Simulation summary

Task: estimate the r²SCAN result for KAlSe₂ in C2, monoclinic.
Answer: unit cell volume (Z = 4) 549.2 Å³

Q: What does GGA-PBEsol give for cubic SrSi₂?
A: The unit cell volume (Z = 4) is 274.3 Å³.

Task: estimate the SCAN+rVV10 result for Li₃HfZr₂Se₆ in P3̄1m, trigonal.
Answer: unit cell volume 236.3 Å³ and number of formula units Z 1

Task: estimate the r²SCAN result for Nb6CuAs2 in P-62m.
Answer: unit cell volume 150.9 Å³, number of formula units Z 1 and volume per atom 16.77 Å³

Q: What does r²SCAN give for NaSrNiGe in Cmcm, orthorhombic?
A: The unit cell volume (Z = 4) is 465.9 Å³.

Task: estimate the vdW-DF-cx result for PtAsCu₆ in Fm3̄m, cubic.
Answer: unit cell volume 404.4 Å³, number of formula units Z 4 and volume per atom 12.64 Å³

Task: estimate the GGA-PBEsol result for spinel ZnGa₂O₄.
Answer: unit cell volume 582.6 Å³ and number of atoms in the cell 56

Q: What does vdW-DF-cx give for Fe₃Ni₂ in P4/mmm, tetragonal?
A: The unit cell volume (Z = 2) is 108.4 Å³.

Task: estimate the PET-OMat-S (machine-learned potential) result for Hf₅WMo₂N₈ in Pm, monoclinic.
Answer: unit cell volume (Z = 1) 178.7 Å³

Task: estimate the GGA-PBE result for Pb₂TiNbO₆ in P4/mmm, tetragonal.
Answer: unit cell volume (Z = 1) 130.9 Å³

Task: estimate the HSE result for Sc₄C₃ in I4̄3d, cubic.
Answer: unit cell volume (28 atoms) 374.0 Å³

Task: estimate the GGA-PBE result for α-Fe.
Answer: unit cell volume 22.76 Å³ and number of atoms in the cell 2

Task: estimate the HSE result for Sr₃IrC₃P₂N in Pm, monoclinic.
Answer: unit cell volume 433.3 Å³, number of atoms in the cell 20 and volume per atom 21.67 Å³

Q: What does r2SCAN+rVV10 give for B4AsP3 in P3m1?
A: The unit cell volume (16 atoms) is 193.9 Å³.

Q: What does rev-vdW-DF2 give for YAgSTe in R3̄m, rhombohedral?
A: The unit cell volume (hexagonal axes) is 608.7 Å³ and the number of atoms in the cell is 24.

Task: estimate the r²SCAN result for Co16Pt13 in I-43m.
Answer: unit cell volume 763.9 Å³ and number of atoms in the cell 58